| Compound | Space group | Method | Maximum spin moment within an atomic sphere [μ_B] |
|---|---|---|---|
| F8Pb2Re | P-1, no. 2 | r²SCAN+rVV10 | 1.46 |